DFT results

V(PO4)F (P-1); HSE; theoretical least direct gap: 2.84 eV
Y<sub>4</sub>GaSnO (Cmcm); r²SCAN; electrons per atom (filled shells, Y 4d): 1.8; band centre from the Fermi level (filled shells, Y 4d): -2.39 eV; electrons per atom (filled shells, Ga 4s): 1.2; band centre from the Fermi level (filled shells, Ga 4s): -6.19 eV; electrons per atom (filled shells, Ga 4p): 2.7; band centre from the Fermi level (filled shells, Ga 4p): -1.52 eV
ScMgAl (Imma); GGA-PBEsol; volume: 20.0 Å³ per atom
orthorhombic OsB2 (Pmmn); r²SCAN+SOC (remark: The undoped crystal's own electrons and holes change the coefficient by 10 μV/K or more up to 10²¹ per cm³ at 300 K, up to 10²¹ at 600 K and up to 10²¹ at 900 K, and the second set's often at heavier doping and lower temperature too. Those values, of which some even have their sign reversed, hang on the overlap, and on giving electrons and holes the same relaxation time. r2SCAN can close a real gap. HSE06 gives these bands no gap); undoped conductivity over relaxation time (a, 300 K): 340 ×10¹⁸ per Ω m s; undoped conductivity over relaxation time (a, 600 K): 340 ×10¹⁸ per Ω m s; undoped conductivity over relaxation time (a, 900 K): 350 ×10¹⁸ per Ω m s; undoped conductivity over relaxation time (b, 300 K): 460 ×10¹⁸ per Ω m s; undoped conductivity over relaxation time (b, 600 K): 460 ×10¹⁸ per Ω m s; undoped conductivity over relaxation time (b, 900 K): 460 ×10¹⁸ per Ω m s